Computed values

| compound | symmetry | system | theory | remark | result |
|---|---|---|---|---|---|
| K2Zr(BO3)2 | R-3m | Vac_B center | r²SCAN with HSE06 band edges | - | E(2+/+) - E_VBM 0.56 eV; E_CBM - E(2+/+) 4.73 eV; E(+/−) - E_VBM 1.91 eV; E_CBM - E(+/−) 3.39 eV; E(2−/3−) - E_VBM 2.63 eV; E_CBM - E(2−/3−) 2.67 eV |
| MoS2 | P63/mmc | interstitial H | r²SCAN+rVV10 with HSE06 band edges | The perfect crystal gains by a distortion that a defect or a carrier set off in another calculation, so it is probably unstable at 0 K, and these numbers are for the undistorted form | E(+/0) - E_VBM 1.27 eV; E_CBM - E(+/0) 0.47 eV; E(0/−) - E_VBM 1.42 eV; E_CBM - E(0/−) 0.33 eV |
| CaV2O6 (calcium metavanadate) | C2/m | Va_O center, 4i position, fractional coordinates 0.09, 0, 0.73 | DD-RSH-CAM | further charges may be stable | E(2+/+) - E_VBM 2.08 eV; E_CBM - E(2+/+) 4.33 eV |
| BaSbO2F | Cmcm | F vacancy | DD-RSH-CAM | - | E(+/0) - E_VBM 3.98 eV; E_CBM - E(+/0) 1.36 eV; E(0/−) - E_VBM 4.81 eV; E_CBM - E(0/−) 0.53 eV |
| Rb2TbScTe4 | P2/m | Vac_Sc center | r²SCAN+rVV10 with HSE06 band edges | further charges may be stable; 4f levels left out | E(+/2−) - E_VBM 0.55 eV; E_CBM - E(+/2−) 1.17 eV; E(2−/3−) - E_VBM 0.96 eV; E_CBM - E(2−/3−) 0.76 eV |
| Sc2GeTe4 | C2/m | Zr_Sc center | DFT-HSE06 | - | E(+/0) - E_VBM 0.80 eV; E_CBM - E(+/0) 0.00 eV |
| Zn2SnSiP4 | I-4 | C on P's site | DD-RSH-CAM | - | E(0/−) - E_VBM 0.04 eV; E_CBM - E(0/−) 1.99 eV |
| Hg3CdS4 | I-42m | S_Hg center, site 2a: 0 0 0 | DFT-HSE06 | further charges may be stable | E(+/0) - E_VBM 0.67 eV; E_CBM - E(+/0) 0.15 eV |
| BaZn2O3 | Immm | H_i center | DD-RSH-CAM | - | E(+/−) - E_VBM 3.85 eV; E_CBM - E(+/−) 0.56 eV |
| MgS | F-43m | Cu on Mg's site | DFT-HSE06 | further charges may be stable | E(2+/0) - E_VBM 0.39 eV; E_CBM - E(2+/0) 4.14 eV; E(0/−) - E_VBM 1.99 eV; E_CBM - E(0/−) 2.54 eV |
| MgP2 | P4_32_12 | S_P center, Wyckoff site 8b, x = 0.02, y = 0.02, z = 0.63 | r²SCAN with HSE06 band edges | - | E(+/0) - E_VBM 1.39 eV; E_CBM - E(+/0) 0.76 eV; E(0/−) - E_VBM 1.47 eV; E_CBM - E(0/−) 0.68 eV |
| amorphous TeO2 | - | C_O center, site average | DFT-HSE06 | this method failed its lab check; a learned potential made the glass; the carrier often lies away from the defect | E(2+/+) - E_VBM 2.45 eV; E_CBM - E(2+/+) 1.47 eV; E(+/0) - E_VBM 1.62 eV; E_CBM - E(+/0) 2.30 eV; E(0/−) - E_VBM 2.77 eV; E_CBM - E(0/−) 1.15 eV |
| YWN3 | P2_1/m | Y_W center | r²SCAN with HSE06 band edges | further charges may be stable | E(2+/+) - E_VBM 0.94 eV; E_CBM - E(2+/+) 1.44 eV; E(+/3−) - E_VBM 1.25 eV; E_CBM - E(+/3−) 1.14 eV |
| amorphous SiN1.333 | - | Co_i center, site average | DFT-HSE06 | this method failed its lab check in oxides; a learned potential made the glass | E(2+/+) - E_VBM 1.10 eV; E_CBM - E(2+/+) 3.11 eV; E(+/0) - E_VBM 2.43 eV; E_CBM - E(+/0) 1.78 eV |
| bixbyite indium oxide | - | H_O center | DD-RSH-CAM | further charges may be stable | E(+/0) - E_VBM 3.67 eV; E_CBM - E(+/0) 0.03 eV |
| Ba2SeS | R-3m | Vac_Se center | DFT-HSE06 | further charges may be stable | E(2+/+) - E_VBM 1.81 eV; E_CBM - E(2+/+) 1.10 eV; E(+/0) - E_VBM 2.88 eV; E_CBM - E(+/0) 0.02 eV |
| Bi2MgO4 | C2/m | F_O center, 4i position, fractional coordinates 0.38, 0, 0.55 | DFT-HSE06 | further charges may be stable | E(+/−) - E_VBM 3.11 eV; E_CBM - E(+/−) 0.12 eV |
| gittinsite (CaZrSi2O7) | - | La_Ca center | r²SCAN with HSE06 band edges | further charges may be stable | E(+/0) - E_VBM 5.12 eV; E_CBM - E(+/0) 1.47 eV |
| La6MoO12 | R-3 | La_i center | DFT-HSE06 | further charges may be stable | E(3+/2+) - E_VBM 2.43 eV; E_CBM - E(3+/2+) 1.30 eV; E(2+/+) - E_VBM 2.91 eV; E_CBM - E(2+/+) 0.81 eV |
| Cu2In2TeS3 | C2 | F_Te center | DFT-HSE06 | - | E(+/0) - E_VBM 1.03 eV; E_CBM - E(+/0) 0.01 eV |
| Cu2MgSnTe4 | I-42m | Mg on Cu's site | DFT-HSE06 | - | E(+/0) - E_VBM 0.90 eV; E_CBM - E(+/0) 0.03 eV |
| Zr2SeS3 | C2/m | Ni on Zr's site, site 4i at 0.25 0 0.12 | r²SCAN+rVV10 with HSE06 band edges | further charges may be stable | E(0/−) - E_VBM 0.64 eV; E_CBM - E(0/−) 0.70 eV; E(−/2−) - E_VBM 0.96 eV; E_CBM - E(−/2−) 0.38 eV |
| ZrOS (zirconium oxysulfide) | P2_13 | Al_Zr center | DFT-HSE06 | further charges may be stable | E(0/−) - E_VBM 0.55 eV; E_CBM - E(0/−) 2.99 eV |
| K2Na4Be2O5 | P4_2/mnm | Vac_O center, site 2a: 0 0 0 | r²SCAN with HSE06 band edges | further charges may be stable | E(2+/+) - E_VBM 2.07 eV; E_CBM - E(2+/+) 2.08 eV; E(+/0) - E_VBM 3.14 eV; E_CBM - E(+/0) 1.01 eV |